First-principles data

SrRh2Zn2 (space group No. 139)
functional: DFT (r2SCAN)
net magnetic moment: 0.00 μB/formula unit

K2CuVSe4 (space group No. 70)
functional: r2SCAN+rVV10
net magnetic moment: 0.00 μB/formula unit

rubidium trichloromanganate (RbMnCl3) (space group No. 182)
functional: r2SCAN+U
net magnetic moment: 0.00 μB/formula unit

Fe3Pt2 (space group No. 139)
functional: DFT (PBEsol)
net magnetic moment: 9.06 μB/formula unit

LiOsP2O6 (space group R3m)
functional: AM05
remark: doubtful: the smearing may have much effect on the result; another spin order may be lower
net magnetic moment: 2.76 μB/formula unit

TaCoRe (space group No. 156)
functional: SCAN
remark: another spin order may be lower
net magnetic moment: 2.17 μB/formula unit

Co2IrPd (space group No. 11)
functional: DFT (r2SCAN)
remark: another spin order may be lower
net magnetic moment: 4.92 μB/formula unit

KHf2Ti2N5 (space group No. 12)
functional: DFT (PBEsol)
net magnetic moment: 0.00 μB/formula unit

La3FeSb5 (space group No. 193)
functional: DFT (r2SCAN)
net magnetic moment: 0.00 μB/formula unit

LiCuCdGeS4 (space group No. 82)
functional: HSEsol
net magnetic moment: 0.00 μB/formula unit

Cs2Co3RhF12 (space group No. 12)
functional: r2SCAN+U
net magnetic moment: 2.96 μB/formula unit

Hf25Zr6FeC32 (space group No. 221)
functional: DFT (r2SCAN)
net magnetic moment: 3.15 μB/formula unit